Crystal	Space group	System	Method	Calculated energy band gap [eV]	lab value
Hg2SiF6	R3m	-	G0W0 with spin-orbit coupling	4.30	-
Mn2SSe	C2/m	uniaxially strained by +0.8% along [001]	HSE06	2.30	-
CuAuI2	Ibam	-	HSE06	2.35	-
CuWO3F2	P21/m	-	r²SCAN	1.91	-
bismuthinite (Bi2S3)	Pnma	-	r2SCAN+rVV10	1.60	band gap 1.3 eV (298 K)
CaPt3O4	Pm-3n	-	r²SCAN	0.00	-
β-HfNBr	-	-	HSE06	2.95	-
BaHg(CO3)2	P21/c	-	an optimally tuned hybrid with spin-orbit coupling	6.60	-